First-principles data

| formula | symmetry | case | theory | remark | result |
|---|---|---|---|---|---|
| monoclinic ordered Mg₀.₅Cd₀.₅Te | Pm | at 300 kelvin | r2SCAN+rVV10 | - | median group velocity vg of the heat carriers in the direction of maximum thermal conductivity 1.1 km/s; median lifetime of heat-carrying phonons along the direction of highest thermal conductivity 31 ps |
| monoclinic lead cadmium tin telluride Pb₂CdSnTe₄ | P2/m | - | SevenNet-l3i5 (machine-learned potential) | without LO-TO splitting | highest Γ-point phonon frequency 110 1/cm |
| hexagonal NH₄Ga₃F₉ | P6₃mc | - | r2SCAN | - | lowest principal plasma energy 1.82 eV; second-highest principal plasma energy divided by the highest 0.57; solar absorptivity of a planar surface 44 %; visible light transmittance of a film 10 nm thick 98 %; plasmonic FOM (−Re ε/Im ε) at 633 nm 2.41; R at 633 nm 69 % |
| trigonal B₂Sb₄N₃P₃ | P3m1 | - | r2SCAN+rVV10 | - | average DOS within approximately ±0.4 eV of the Fermi level 0.291 states/eV per atom |
| cubic V-Ni-Ru compound V₆NiRu | Pm3̄ | - | r2SCAN | - | nearest-neighbour spacing d(V–V) 2.33 Å; nearest-neighbour bond length d(V–Ni) 2.62 Å; nearest-neighbour bond length d(V–Ru) 2.63 Å |
| monoclinic lithium neptunium fluoride LiNp₂F₈ | C2/m | - | r2SCAN | - | magnetic moment on the neptunium atom 3.04 μB |
| rhombohedral ordered La₂AgGa₀.₅Al₀.₅ | R3̄m | - | r2SCAN | - | 5d orbital population per La atom (occupied states) 2.1; DOS-weighted average of E − EF over occupied La 5d states -1.77 eV; 4f orbital population per La atom (occupied states) 0.1; DOS-weighted average of E − EF over occupied La 4f states -1.17 eV; 4d orbital population per Ag atom (occupied states) 9.7; DOS-weighted average of E − EF over occupied Ag 4d states -4.96 eV |
| La2Pd3Zn4In | P-4m2 | - | r2SCAN | - | interband contribution to ε2 at 3 eV 8.6; interband contribution to ε2 at 5 eV 5.7 |
| orthorhombic Cd₃S₂Te | Imm2 | - | DD-r2SCANH | - | computed band gap 1.59 eV |
| trigonal lithium calcium yttrium bromide LiCaYBr₆ | P3̄1c | antisite calcium on the yttrium sublattice | r2SCAN+rVV10 with HSE06 band edges | further charges may be stable | free-to-bound emission linewidth at room temperature (electron capture in charge state 0) 0.64 eV |
| BOS | P1 | - | r2SCAN + spin-orbit coupling | The undoped crystal's own electrons and holes change the coefficient by 10 μV/K or more up to 10¹⁸ per cm³ at 900 K, and the second set's often at heavier doping and lower temperature too. Those values hang on the gap, and on giving electrons and holes the same relaxation time. r2SCAN usually makes a gap too narrow. HSE06 gives these bands a gap of 2.17 eV | Seebeck coefficient at zero doping and 900 K with 1/τ(E) ∝ DOS(E) 83 μV K⁻¹ |
| SrMg2Zn2 | C2/m | - | r2SCAN | - | bare intraband plasma frequency ħω_p 5.27 eV; minimum principal-axis bare plasma energy ħω_p,min 4.35 eV; energy of the lowest-lying plasmon 10.20 eV; plasmonic FOM (−Re ε/Im ε) at 633 nm 0.61; αs (opaque sample) 30 %; daylight transmittance of a 10 nm film 32 % |